Crystal, Space group, Functional, Formation energy [eV per atom]
Sc2CF2, R-3m, PET-MAD-S 1.6+D3(BJ) (machine-learned potential), -2.7